tetragonal MnFe2Pt2Co5 (space group P4/mmm); r²SCAN; formation energy: -0.17 eV per atom
Sr3V0.75Ti1.25O7 (space group I4/mmm), random alloy; r2SCAN+U; formation energy: -3.25 eV per atom
C15H12N2O3 (space group P21); r2SCAN+rVV10; formation energy: -0.08 eV per atom
GaN0.964As0.036 (space group F-43m), disordered solid solution; r²SCAN; formation energy: -0.59 eV per atom